DFT results

According to r²SCAN, Cu₄InGaAl₂S₈ (Amm2) (uniaxially strained by +1% along [100]) has a maximum first-shell In–neighbour separation r_max of 2.469 Å and an avg. transverse strain εT of -0.314 %.